Calculated properties

Calculations on CuYSe2 [Pnma] with r2SCAN yield a b-axis hole effective mass of 0.60 m₀, a hole eff. mass (c direction) of 1.1 m₀ and a m*_h,a of 1.3 m₀.